Calculated properties

Crystal & Space group & System & Functional & Remark & Result & experimental value \\
\hline
C$_{4}$H$_{2}$N$_{2}$NiO$_{5}$S & No. 4 & - & r²SCAN+rVV10 & - & mean Bader charge (Ni) 1.36 e; mean Bader charge (C) 1.18 e; mean Bader charge (O) -1.24 e; mean Bader charge (N) -1.35 e; mean Bader charge (H) 0.64 e; mean Bader charge (S) 1.54 e & - \\
LaB$_{2}$C$_{2}$ & No. 127 & dilute-limit Si incorporation & r²SCAN & it replaces B; with a chemical potential of -0.83 eV for the replaced atom & heat of solution from its element 1.11 eV & - \\
SrBi$_{2}$O$_{4}$ & No. 166 & nanosheet, 1 ML & SevenNet-l3i5+D3(BJ) (machine-learned potential) & - & cleavage energy 0.4 J/m2 & - \\
HfMn$_{4}$B$_{2}$ & No. 65 & - & r²SCAN & - & quadrupole coupling size (B) 0.302 MHz; highest NQR line (B) 0.152 MHz & - \\
HfZrO4 & Pc & Ta on Hf's site next to a vacancy of Hf, an ordered alloy & PBE0 & the host may rearrange around Ta_Hf–v_Hf(0); the host may rearrange around v_Hf(-1); v_Hf can rearrange into a lower defect & binding energy (positive if they attract) (Ta_Hf(+1) + v_Hf(-1) → Ta_Hf–v_Hf(0)) 0.42 eV & - \\
SrMg2BiSb & P3m1 & - & r²SCAN and r²SCAN+rVV10 & - & static permittivity 14 & - \\
CuAl$_{5}$Se$_{8}$ & No. 216 & at T = 600 K & r²SCAN & - & frequency below which heat is carried (50%) 47 cm-1; frequency below which heat is carried (90%) 127 cm-1 & - \\
Rb2U3TcO12 & R-3m & - & r²SCAN & - & other spins edge below the valence band top 1.22 eV; other spins edge above the conduction band bottom 0.04 eV & - \\
PbS$_{2}$ & No. 140 & - & r²SCAN & - & energy of formation -0.4 eV/atom & - \\
Li$_{3}$As & No. 194 & - & r²SCAN & - & energy above hull 0.0 meV/atom; cohesive energy 2.72 eV/atom; density 2.49 g/cm³ & density = 2.42 g/cm³ (hexagonal, calculated density) \\
Sc5Pd4Si6 & Immm & - & r²SCAN & - & mean linear thermal expansion (1000 K) 11.4 ppm/K; mean linear thermal expansion (1300 K) 11.5 ppm/K & - \\
Ca2La2O2S3 & C2/m & - & r²SCAN & - & lowest optical phonon at the zone centre (negative if imaginary) 83.28 cm⁻¹; mean electronic relative permittivity 4.473; long-wavelength refractive index (mean over directions) 2.115 & - \\
Ca$_{2}$In$_{2}$Bi$_{3}$ & No. 12 & - & r²SCAN+rVV10 & - & absorption of a small sphere in water (400 to 700 nm) 11 μm²/μm³; absorption of a small sphere in water (700 to 1350 nm) 4.0 μm²/μm³ & - \\
NaVF$_{3}$ & No. 62 & - & r²SCAN+U & - & energy above hull 0.0 meV/atom; density 3.57 g/cm³ & - \\
CsC$_{2}$O$_{2}$ & No. 12 & +2.4% strain applied along the [010] axis & HSE06+BSE & - & binding energy of the lowest direct exciton 2.932 eV & - \\
Ra$_{2}$EuUO$_{6}$ & No. 14 & - & r²SCAN & - & electrons per atom (filled shells, Eu 5d) 1.2; band centre from the Fermi level (filled shells, Eu 5d) -4.26 eV; electrons per atom (filled shells, Eu 4f) 6.3; band centre from the Fermi level (filled shells, Eu 4f) -0.90 eV; electrons per atom (filled shells, U 6d) 1.8; band centre from the Fermi level (filled shells, U 6d) -4.68 eV & - \\
Cd$_{4}$BeS$_{5}$ & No. 82 & substitutional nitrogen impurity at the sulfur site (N$_{S}$), Wyckoff site 8g, x = 0.08, y = 0.82, z = 0.79, growth conditions minimizing the defect's E$_{form}$ & r²SCAN with HSE06 band edges & further charges may be stable & formation energy with Fermi level at valence band top (charge +2) 2.44 eV; formation energy with Fermi level at valence band top (charge +1) 2.87 eV; formation energy with Fermi level at valence band top (charge 0) 3.56 eV; formation energy with Fermi level at valence band top (charge -1) 4.23 eV & - \\
Hf$_{3}$TiIr$_{12}$ & No. 123 & - & r²SCAN & - & electrons per atom (filled shells, Hf 5d) 3.1; band centre from the Fermi level (filled shells, Hf 5d) -3.33 eV; electrons per atom (filled shells, Ti 3d) 2.8; band centre from the Fermi level (filled shells, Ti 3d) -2.52 eV; electrons per atom (filled shells, Ir 5d) 7.9; band centre from the Fermi level (filled shells, Ir 5d) -3.11 eV & - \\
SrNi$_{2}$ZnF$_{8}$ & No. 65 & substitutional hydrogen impurity at the fluorine site (H$_{F}$) (next to 2 Ni and 1 Zn), 1 out of 32 & r²SCAN & - & substitution energy 4.3 eV & - \\
β-Al0.25In0.25Ga1.5O3/β-Al0.5In0.25Ga1.25O3 on β-Ga2O3(010) & - & - & a dielectric-dependent hybrid + SOC & this method failed a lab check: barrier for holes & hole barrier from the first layer into the second -0.079 eV & - \\
CoAsO$_{4}$ (110) & No. 74 & 6.0-Å-thick slab & PBEsol & - & surface energy 1.0 J/m2 & - \\
Sr$_{4}$CaMg$_{2}$ & No. 166 & - & r²SCAN & - & nearest neighbours (Sr–Mg) 3.58 Å; nearest neighbours (Sr–Ca) 3.84 Å & - \\
Sr$_{2}$MgPt$_{4}$Sb$_{3}$ & No. 115 & - & r²SCAN & - & energy of formation -0.9 eV/atom & - \\
bromosodalite (Na$_{4}$Al$_{3}$Si$_{3}$O$_{12}$Br) & - & - & r²SCAN & - & shear modulus 30.5 GPa; Young's modulus 78.2 GPa; Poisson ratio 0.28; density 2.47 g/cm³; hydrostatic bulk modulus 59.5 GPa; universal anisotropy index 0.17 & - \\